Simulation summary

Formula; Symmetry; System; Theory; Remark; Highest-frequency Γ mode without LO–TO splitting [cm⁻¹]
TiNbO₄; I4̄m2, #119; -; SevenNet-0 (machine-learned potential); without LO-TO splitting; 465
β-SeO₂; Pmc2₁, #26; -; HSE06+D3(BJ); without LO-TO splitting; 963
MgBi₂O₆; P4₂/mnm, #136; +1% uniaxial deformation along [001]; r2SCAN; without LO-TO splitting; 670
TaNi₆Sn; P4/mmm, #123; +2% equibiaxial strain in (110), other strain components zero; PBEsol; without LO-TO splitting; 241